DFT results

MgAg2SiS4 in P-42m by MVS → conduction-band effective mass 0.38 m0
SrPt4As6 in C2/c by r²SCAN → conduction-band effective mass 0.29 m0
trichlorosulfonium hexachloroantimonate (SbSCl9) in C2/m by r2SCAN+rVV10 → conduction-band effective mass 0.80 m0
YCuTeS in Cm by WC (remark: doubtful) → conduction-band effective mass 0.56 m0
C20H8N2S4 in P21 by rVV10 → conduction-band effective mass 4.55 m0
Sr3LaMn2W2O12 in P1 by r2SCAN+U → conduction-band effective mass 3.20 m0
Bi4MnTe7 in C2/m by r2SCAN+rVV10 → conduction-band effective mass 0.21 m0
Cs2Ni2PaS4 in C2/m by r²SCAN → conduction-band effective mass 2.60 m0
NbOI2Br in C2 by r2SCAN+rVV10 → conduction-band effective mass 5.70 m0
KVCl3 in P63/mmc by r2SCAN+U+rVV10 → conduction-band effective mass 5.60 m0
BeCdZn2Te4 in P-4m2 by r²SCAN → conduction-band effective mass 0.14 m0
potassium metagallate (KGaO2) in I-42d by GGA-PBEsol → conduction-band effective mass 0.38 m0
Mg6Te5Se in C2/m, +3.6% shear deformation between [001] and [010] by r2SCAN-L → conduction-band effective mass 0.25 m0
FrNa5As2 in Immm by r2SCAN+rVV10 → conduction-band effective mass 0.10 m0
YPdP in F-43m by LDA (remark: doubtful) → conduction-band effective mass 0.40 m0
Ba2Ag5BiSe3S3 in Cm by GGA-PBEsol → conduction-band effective mass 0.53 m0
SrInI2Br in Cmcm by r2SCAN+rVV10 → conduction-band effective mass 0.57 m0
Rb2WSCl5 in I4mm by r2SCAN+U+rVV10 → conduction-band effective mass 3.20 m0
Sn6Si3Ge in R3m by HISS → conduction-band effective mass 0.10 m0
rubidium orthovanadate (Rb3VO4) in P-43m by LAK → conduction-band effective mass 0.84 m0
Ag2InGaF6 in C2/m by r2SCAN+SOC → conduction-band effective mass 0.68 m0
Li2MgW2O8 in P-1 by r²SCAN → conduction-band effective mass 5.40 m0
Sr2GdBiO6 in P21/c by r²SCAN → conduction-band effective mass 0.63 m0
CaAg2Te2 in P-3m1 by GGA-PBEsol → conduction-band effective mass 0.11 m0